Compound	Symmetry	System	Theory	Remark	Result
In<sub>0.75</sub>Bi<sub>0.25</sub>N	P6<sub>3</sub>mc	chemically disordered alloy	r2SCAN meta-GGA	The cell didn't keep the structure that is given, since its atoms moved up to 1.4 Å from their sites, so its values are those of a distorted form	average volume per atom 16.6 Å3/atom
c-BN(001)–RuB<sub>2</sub> interface	-	-	r2SCAN meta-GGA	-	interface energy 3.34 J m-2
Hf<sub>3</sub>SiO<sub>8</sub>	P-43m	(111)-oriented surface, top layer 3 O, then O and Hf<sub>3</sub>Si, from the bulk band edges	HSE06 hybrid DFT	-	surface ionisation energy 9.10 eV
La2YC3O9F3	Amm2	-	r2SCAN meta-GGA	doubtful: the cell and its end members may not have kept one structure	alloy formation enthalpy from the P-62m parent compounds LaCO<sub>3</sub>F and YCO<sub>3</sub>F 7.226 meV per atom
Zr<sub>3</sub>Ni<sub>2</sub>PdAl<sub>3</sub>	P-62m	-	r2SCAN meta-GGA	-	worst-axis resistivity scaling figure of merit ρ<sub>0</sub> × λ 106 ×10⁻¹⁶ Ω m²
KNa<sub>2</sub>CrO<sub>4</sub>	I222	-	r2SCAN+U	-	mean Bader effective charge Q<sub>B</sub> of K 0.85 e; mean Bader effective charge Q<sub>B</sub> of Na 0.88 e; mean Bader effective charge Q<sub>B</sub> of Cr 2.08 e; mean Bader effective charge Q<sub>B</sub> of O -1.17 e
ZrTiTe<sub>4</sub>	P2/m	+5.4% shear strain between [010] and [100]	HSEsol	-	calculated electronic band gap 0.00 eV
D8m pentatungsten trisilicide	-	-	r2SCAN meta-GGA	-	sum of the elastic compliance constants s<sub>11</sub> and s<sub>12</sub> at 0 K 1.78 1/TPa; compliance coefficient S13 (0 K) -0.72 1/TPa; compliance coefficient S33 (0 K) 2.87 1/TPa
LiMnF<sub>4</sub>	I4<sub>1</sub>md	-	r2SCAN+U	-	effective mass of conduction electrons within the a–b plane 28 m₀; electron effective mass along the c axis 4.2 m₀
SrB<sub>5</sub>O<sub>7</sub>F<sub>3</sub>	Cmc2<sub>1</sub>	at 600 K	r2SCAN meta-GGA	-	volumetric heat capacity at constant volume 3.04 MJ/(m³ K)
MgTi<sub>2</sub>Ta	P4/mmm	-	r2SCAN meta-GGA	-	Ti quadrupolar coupling magnitude 11.7 MHz; position of the highest-frequency peak in the titanium NQR spectrum 2.50 MHz; principal EFG component V<sub>zz</sub> at the Ta site 21.4 ×10²¹ V/m²; EFG asymmetry (Ta) 0.00; Ta quadrupolar coupling magnitude 1644 MHz; position of the highest-frequency peak in the tantalum NQR spectrum 352 MHz
WNbSi<sub>3</sub>C<sub>5</sub>	P3m1	-	GGA-PBEsol	-	enthalpy of formation 0.13 eV per atom
As2TeSe2	R-3m	-	r2SCAN + spin-orbit coupling	The undoped crystal's own electrons and holes change the coefficient by 10 μV/K or more up to 10¹⁹ per cm³ at 600 K and up to 10²⁰ at 900 K, and the second set's often at heavier doping and lower temperature too. Those values, of which some even have their sign reversed, hang on the gap, and on giving electrons and holes the same relaxation time. r2SCAN usually makes a gap too narrow. HSE06 gives these bands a gap of 0.52 eV	undoped Seebeck coefficient at 300 K -269 μV/K; undoped Seebeck coefficient at 600 K -151 μV/K; undoped Seebeck coefficient at 900 K -110 μV/K
Fdd2 Au2O3(110) on Cmcm DyCl3(010)	-	-	r2SCAN+rVV10	-	ideal work of separation (W<sub>sep</sub>) 1.11 J m-2; shortest distance across the interface 2.13 Å; interface dipole Δ -0.02 eV
Rb<sub>2</sub>MgPa<sub>2</sub>Te<sub>6</sub>	C2/m	-	r2SCAN+rVV10	-	energy above the hull (EAH) 30 meV per atom; crystal binding energy relative to isolated atoms 4.07 eV per atom; crystallographic density D<sub>x</sub> 5.41 g cm⁻³; energy of formation including the spin-orbit interaction -1.134 eV per atom
double perovskite Ba<sub>2</sub>MnMoO<sub>6</sub>	-	-	r2SCAN+U	-	calculated lowest direct bandgap 1.53 eV
Na<sub>3</sub>RhH<sub>6</sub>	Pnma	electron carriers	r2SCAN + spin-orbit coupling	-	largest ratio of power factor to scattering time at 300 K 7.2 ×10¹⁰ W/(m K² s); largest ratio of power factor to scattering time at 600 K 20 ×10¹⁰ W/(m K² s); largest ratio of power factor to scattering time at 900 K 32 ×10¹⁰ W/(m K² s)
CrB-type manganese monoboride	-	-	r2SCAN meta-GGA	-	volume-normalized absorption cross section of a small nanosphere in water (400–700 nm) 13 μm²/μm³; volume-normalized absorption cross section of a small nanosphere in water (700–1350 nm) 5.2 μm²/μm³
MgBeS2	I-42d	Li on Be's site, in the growth that favours it most	r2SCAN with HSE06 band edges	further charges may be stable	defect formation energy at the valence band maximum (q = +1) 1.28 eV; defect formation energy at the valence band maximum (q = 0) 1.21 eV; defect formation energy at the valence band maximum (q = -1) 2.24 eV
TaWB	Cmcm	-	r2SCAN meta-GGA	-	Bader volume averaged over Ta sites 12.4 Å^3; Bader volume averaged over W sites 16.7 Å^3; Bader volume averaged over B sites 9.3 Å^3
Te2O5	P21	holes	r2SCAN + spin-orbit coupling	-	Seebeck coefficient (1e+18 cm⁻³ doping, 900 K) 791 μV/K; Seebeck coefficient (1e+19 cm⁻³ doping, 900 K) 592 μV/K; Seebeck coefficient (1e+20 cm⁻³ doping, 900 K) 394 μV/K; Seebeck coefficient (1e+21 cm⁻³ doping, 900 K) 196 μV/K
YHf<sub>3</sub>Fe<sub>8</sub>	R3m	-	r2SCAN meta-GGA	-	unsigned on-site spin magnetic moment (Y, w/ SOC) 0.44 μB; unsigned on-site spin magnetic moment (Fe, w/ SOC) 2.49 μB; total spin magnetic moment with spin-orbit coupling 14.48 μB per formula unit
ScNi<sub>2</sub>Pd	P4/mmm	-	r2SCAN meta-GGA	metallic, and in good metals electrons carry most of the heat	Pugh's ratio B/G 2.12; longitudinal speed of sound 5.63 km/s; transverse sound velocity 3.03 km/s; mean sound velocity v<sub>m</sub> 3.39 km/s; Debye temperature T<sub>D</sub> 423 K; lower limit of lattice thermal conductivity 1.1 W m-1 K-1
Ag2HgCl2Br2	C2	-	MVS	-	calculated direct gap E<sub>g</sub>,dir 2.158 eV
SnPdTe<sub>3</sub>Se	P3m1	-0.75% biaxial strain in the (0001) plane	GGA-PBEsol	-	average volume per atom 25.3 Å3/atom
Pt<sub>3</sub>Ga	Pm-3m	on the lattice of Pt3Sn	HSE06 hybrid DFT	-	lowest zone-centre optic mode frequency (negative when imaginary) 69.85 1/cm
Mn<sub>2</sub>Fe<sub>3</sub>Pb	I4<sub>1</sub>/amd	-	r2SCAN, from the optical spectrum	-	free-carrier plasma energy 4.81 eV
Zr2Ni2AlBi	I-42d	-	r2SCAN + spin-orbit coupling	The undoped crystal's own electrons and holes change the coefficient by 10 μV/K or more up to 10¹⁹ per cm³ at 600 K and up to 10²⁰ at 900 K, and the second set's often at heavier doping and lower temperature too. Those values, of which some even have their sign reversed, hang on the gap, and on giving electrons and holes the same relaxation time. HSE06 gives these bands a gap of 0.68 eV	intrinsic Seebeck coefficient along the a axis at 600 K -368 μV/K; intrinsic Seebeck coefficient along the a axis at 900 K -300 μV/K; undoped thermopower at 600 K with ∇T along c -450 μV/K; undoped thermopower at 900 K with ∇T along c -346 μV/K
SrMgRhCu	R3m	-	r2SCAN meta-GGA	-	density of electronic states at ε<sub>F</sub> 0.46 per eV per atom
Sr<sub>3</sub>SnS<sub>4</sub>	Pmm2	-	r2SCAN and r2SCAN+rVV10	-	refractive index for light polarized along the a axis 2.743; refractive index for polarisation parallel to the b-axis 2.353; refractive index for polarisation parallel to the c-axis 2.634
Cu<sub>3</sub>O<sub>2</sub>Cl<sub>2</sub>	P-1	-	r2SCAN+rVV10 shifted to the HSE06 gap	-	n<sub>∞</sub> 2.27; ε<sub>∞</sub> 5.17; n at 589 nm 2.46; birefringence in the long-wavelength limit 0.336; optical anisotropy Δn (589 nm) 0.452; Abbe number 7.3
B11 TiCu	-	+1.2% biaxial strain in the (100) plane	GGA-PBEsol	-	mean density of states in a window of roughly ±0.2 eV centred on E<sub>F</sub> 0.609 states/eV per atom; avg. Fermi velocity v<sub>F</sub> 3.927 10⁵ m/s; energy relative to the unstrained structure 2.284 meV per atom; ⟨σ<sub>∥</sub>⟩ (tension positive) 2.076 GPa